{"compound": "Hf2TiGa", "space_group": "P4/mmm", "method": "r2SCAN", "volume of the unit cell (Z = 1) [Å³]": 74.32}
{"compound": "AgAuF2", "space_group": "R-3m, No. 166", "method": "r2SCAN+rVV10", "volume of the unit cell (hexagonal axes) [Å³]": 177.2, "number of atoms in the cell": 12}
{"compound": "NiAs-type CuSn", "space_group": "P6_3/mmc, No. 194", "method": "r2SCAN", "volume of the unit cell (4 atoms) [Å³]": 74.36}
{"compound": "In2BiP", "space_group": "I-42d, No. 122", "method": "r2SCAN+rVV10", "volume of the unit cell (Z = 4) [Å³]": 496.2}